tetragonal Zn2CdInGa2 (P4mm, #99) | PET-MAD-S 1.6 (machine-learned potential) | energy of mixing from ZnInGa and ZnCdGa in the P4/nmm structure 3.568 meV/atom